Task: estimate the r2SCAN+rVV10 result for SmSI (space group R-3m).
Answer: phonon entropy at 50 K 21.6 J/(mol K), phonon entropy at 100 K 51.0 J/(mol K), phonon entropy at 200 K 93.0 J/(mol K), phonon entropy at 298 K 120.6 J/(mol K), phonon entropy at 600 K 171.6 J/(mol K) and phonon entropy at 1000 K 209.4 J/(mol K)

Q: What does r2SCAN give for F₆MgRh (space group R-3, #148)?
A: The phonon entropy at 50 K is 11.2 J/(mol K), the phonon entropy at 100 K is 44.0 J/(mol K), the phonon entropy at 200 K is 115.2 J/(mol K), the phonon entropy at 298 K is 174.4 J/(mol K), the phonon entropy at 600 K is 298.4 J/(mol K) and the phonon entropy at 1000 K is 396.8 J/(mol K).

Q: What does r2SCAN give for Zr3Ti2Ga3 (space group P63/mcm)?
A: The phonon entropy at 50 K is 18.4 J/(mol K), the phonon entropy at 100 K is 77.6 J/(mol K), the phonon entropy at 200 K is 183.2 J/(mol K), the phonon entropy at 298 K is 256.0 J/(mol K), the phonon entropy at 600 K is 391.2 J/(mol K) and the phonon entropy at 1000 K is 492.0 J/(mol K).

Q: What does r2SCAN give for H₁₀Mg₃Rb₄ (space group Cmce, #64)?
A: The phonon entropy at 50 K is 53 J/(mol K), the phonon entropy at 100 K is 126 J/(mol K), the phonon entropy at 200 K is 238 J/(mol K), the phonon entropy at 298 K is 326 J/(mol K), the phonon entropy at 600 K is 539 J/(mol K) and the phonon entropy at 1000 K is 731 J/(mol K).

Q: What does r2SCAN give for Fe₂La₂S₅ (space group Cmc2₁, #36)?
A: The phonon entropy at 50 K is 28.8 J/(mol K), the phonon entropy at 100 K is 95.4 J/(mol K), the phonon entropy at 200 K is 210.6 J/(mol K), the phonon entropy at 298 K is 290.7 J/(mol K), the phonon entropy at 600 K is 441.0 J/(mol K) and the phonon entropy at 1000 K is 554.4 J/(mol K).

Task: estimate the r2SCAN result for Ag₂LaSi₂ (space group I4/mmm, #139).
Answer: phonon entropy at 50 K 21.0 J/(mol K), phonon entropy at 100 K 63.5 J/(mol K), phonon entropy at 200 K 129.5 J/(mol K), phonon entropy at 298 K 174.5 J/(mol K), phonon entropy at 600 K 258.5 J/(mol K) and phonon entropy at 1000 K 321.5 J/(mol K)

Q: What does r2SCAN give for As₂LaLi₃ (space group P-3m1, #164)?
A: The phonon entropy at 50 K is 15.0 J/(mol K), the phonon entropy at 100 K is 54.0 J/(mol K), the phonon entropy at 200 K is 122.4 J/(mol K), the phonon entropy at 298 K is 173.4 J/(mol K), the phonon entropy at 600 K is 271.8 J/(mol K) and the phonon entropy at 1000 K is 346.8 J/(mol K).

Q: What does r2SCAN give for Ba₂ClCuO₂ (space group R-3m, #166)?
A: The phonon entropy at 50 K is 31.2 J/(mol K), the phonon entropy at 100 K is 81.0 J/(mol K), the phonon entropy at 200 K is 155.4 J/(mol K), the phonon entropy at 298 K is 207.0 J/(mol K), the phonon entropy at 600 K is 304.8 J/(mol K) and the phonon entropy at 1000 K is 379.8 J/(mol K).

Q: What does r2SCAN+rVV10 give for AsBiSe (space group Pnma, #62)?
A: The phonon entropy at 50 K is 24.0 J/(mol K), the phonon entropy at 100 K is 57.0 J/(mol K), the phonon entropy at 200 K is 102.0 J/(mol K), the phonon entropy at 298 K is 130.2 J/(mol K), the phonon entropy at 600 K is 181.8 J/(mol K) and the phonon entropy at 1000 K is 219.9 J/(mol K).

Q: What does r2SCAN give for Ba₃C₃N₃Rh (space group P6₃/m, #176)?
A: The phonon entropy at 50 K is 43 J/(mol K), the phonon entropy at 100 K is 108 J/(mol K), the phonon entropy at 200 K is 208 J/(mol K), the phonon entropy at 298 K is 280 J/(mol K), the phonon entropy at 600 K is 426 J/(mol K) and the phonon entropy at 1000 K is 543 J/(mol K).

Q: What does r2SCAN+rVV10 give for As₂F₁₂Mg (space group P-1, #2)?
A: The phonon entropy at 50 K is 28 J/(mol K), the phonon entropy at 100 K is 87 J/(mol K), the phonon entropy at 200 K is 206 J/(mol K), the phonon entropy at 298 K is 308 J/(mol K), the phonon entropy at 600 K is 531 J/(mol K) and the phonon entropy at 1000 K is 712 J/(mol K).

Task: estimate the r2SCAN+U result for MnNiO₆Sc₂ (space group P2₁/c, #14).
Answer: phonon entropy at 50 K 5 J/(mol K), phonon entropy at 100 K 29 J/(mol K), phonon entropy at 200 K 98 J/(mol K), phonon entropy at 298 K 163 J/(mol K), phonon entropy at 600 K 311 J/(mol K) and phonon entropy at 1000 K 432 J/(mol K)